Simulation summary

trigonal Te in P3121 was studied in GGA-PBEsol, where its unit-cell volume (3 atoms) equals 97.51 Å³. Al4GeO8 in C2/m was studied in r²SCAN, where its unit cell volume (Z = 2) equals 256.9 Å³. Sb6Sn5TeZn4 in F-43m was studied in r2SCAN+rVV10, where its unit-cell volume equals 1993 Å³, its number of formula units Z equals 4 and its volume per atom equals 31.14 Å³. Within r²SCAN, H4KPt2Rb3 in P-4m2 is found to have a unit-cell volume of 260.5 Å³ and a number of formula units Z of 1. BiAlO3 in R-3c was studied in GGA-PBEsol, where its conventional cell volume (hexagonal axes, 30 atoms) equals 321.7 Å³ and its volume per atom equals 10.72 Å³. Within GGA-PBEsol, GaIn4Sb5 in R3m is found to have a unit cell volume (hexagonal axes) of 1003 Å³ and a number of formula units Z of 3. rhombohedral perovskite lanthanum aluminate was studied in rev-vdW-DF2, where its unit-cell volume (hexagonal axes) equals 329.1 Å³, its number of atoms in the cell equals 30 and its volume per atom equals 10.97 Å³. BaCu4N2 in C2/m was studied in r²SCAN, where its cell volume (Z = 6) equals 602.7 Å³. magnesium chromite in Fd-3m was studied in r2SCAN+U, where its cell volume (Z = 8) equals 581.3 Å³ and its volume per atom equals 10.38 Å³. Within PET-MAD-S 1.6 (machine-learned potential), InSSe in P21/c is found to have a cell volume V of 316.0 Å³ and a number of atoms in the cell of 12. Hf2Si4TiZr in Pm was studied in GGA-PBEsol, where its unit cell volume (8 atoms) equals 130.7 Å³. CsSbSe2 in P21/c was studied in optB86b-vdW, where its volume of the unit cell (16 atoms) equals 562.1 Å³ and its volume per atom equals 35.13 Å³. Within r²SCAN, Co5Hf6Mo in Immm is found to have a cell volume V of 387.0 Å³, a number of atoms in the cell of 24 and a volume per atom of 16.12 Å³. Li5Sn2 in R-3m was studied in PW91, where its unit cell volume (hexagonal axes, Z = 3) equals 384.1 Å³. Within DFT-LDA, rutile tin dioxide is found to have a unit cell volume (Z = 2) of 71.16 Å³. Al2BiTe3 in P-3m1 was studied in r2SCAN+D4, where its unit cell volume (Z = 2) equals 383.9 Å³. Within r2SCAN+rVV10, CaI4Sr in P2/c is found to have a unit cell volume of 519.0 Å³ and a number of atoms in the cell of 12. WC-type vanadium nitride was studied in MACE-MPA-0 (machine-learned potential), where its unit-cell volume equals 17.51 Å³ and its number of atoms in the cell equals 2. double perovskite Ba2O6ScTa in Fm-3m was studied in r²SCAN, where its unit cell volume equals 558.8 Å³, its number of formula units Z equals 4 and its volume per atom equals 13.97 Å³. AuCsMgTe2 in Cmme was studied in HSE, where its volume of the conventional unit cell (20 atoms) equals 739.3 Å³. Within r²SCAN, RaNiO3 in P63/mmc is found to have a conventional cell volume (10 atoms) of 139.9 Å³. Within r2SCAN+U, BaMo2O12P3 in Cc is found to have a conventional cell volume (Z = 4) of 1021 Å³ and a volume per atom of 14.18 Å³. CaMgSi3 in Pmn21 was studied in r²SCAN, where its unit cell volume equals 225.5 Å³ and its number of atoms in the cell equals 10. Within r2SCAN+SOC, At4AuIn in I-4 is found to have a unit cell volume (12 atoms) of 539.1 Å³. Within GGA-PBE, AlIn3N4 in Pm-3m is found to have a unit cell volume of 96.22 Å³, a number of formula units Z of 1 and a volume per atom of 12.03 Å³. Within MACE-MPA-0 (machine-learned potential), Au3CuSn4 in Pmma is found to have a cell volume V (16 atoms) of 365.7 Å³. Within AM05, In2NP in P3m1 is found to have a conventional cell volume (Z = 1) of 82.57 Å³ and a volume per atom of 20.64 Å³. AuCuInRh in Pmmm was studied in r²SCAN, where its unit cell volume equals 62.44 Å³ and its number of formula units Z equals 1. Within PBE+U, terbium manganite in Pnma is found to have a cell volume of 236.0 Å³ and a number of atoms in the cell of 20. Within HSE, AgLi2P in F-43m is found to have a unit cell volume of 228.3 Å³ and a number of atoms in the cell of 16. Within HSE06+D3(BJ), C4H5N3Se in P-1 is found to have a unit cell volume (26 atoms) of 288.2 Å³. CsRb in P4/mmm was studied in optB86b-vdW, where its cell volume V equals 187.7 Å³, its number of formula units Z equals 1 and its volume per atom equals 93.83 Å³.